{"compound": "intermetallic YPtGa2", "space_group": "Cmcm, orthorhombic", "method": "r2SCAN", "theoretical band gap with spin-orbit coupling [eV]": 0.00}
{"compound": "Na3Er2BiS6 (sodium erbium bismuth sulfide)", "space_group": "C2/m, monoclinic", "method": "r2SCAN", "mean Bader basin volume (Na) [Å³]": 9.4, "mean Bader basin volume (Er) [Å³]": 14.8, "mean Bader basin volume (Bi) [Å³]": 21.2, "mean Bader basin volume (S) [Å³]": 32.3}
{"compound": "AgFSeSr", "space_group": "P4/nmm, tetragonal", "method": "r2SCAN", "hole mass (in the ab plane) [m_e]": 0.64}
{"compound": "Ag (111)/polar orthorhombic hafnia-structured ZrO2 (110)", "method": "r2SCAN+rVV10 with HSE06 band edges", "electron barrier [eV]": 2.32}
{"compound": "intermetallic Mg8In3", "space_group": "P-1, triclinic", "method": "r2SCAN", "plasma frequency [eV]": 4.85, "rms Fermi velocity [×10⁵ m/s]": 7.99, "resistivity times mean free path [×10⁻¹⁶ Ω m²]": 17.7, "lowest plasma frequency [eV]": 4.61, "highest plasma frequency [eV]": 5.11, "resistivity times mean free path along best axis [×10⁻¹⁶ Ω m²]": 16.3}
{"compound": "IrRhIn4", "space_group": "P4/mmm", "method": "PET-OMAD-S (machine-learned potential)", "shear modulus (Hill average) [GPa]": 28.52, "Young's modulus (Hill average) [GPa]": 78.53, "elastic constant C11 [GPa]": 144.2, "elastic constant C12 [GPa]": 88.14, "elastic constant C13 [GPa]": 86.70, "elastic constant C33 [GPa]": 145.7}
{"compound": "Sr3TaVO8 (strontium tantalum vanadium oxide)", "space_group": "R3m, rhombohedral", "method": "HISS", "remark": "without LO-TO splitting", "highest zone-center phonon frequency [cm⁻¹]": 966}
{"compound": "hexagonal GePd2", "space_group": "P-62m, hexagonal", "method": "r2SCAN", "formation energy [eV per atom]": -0.53}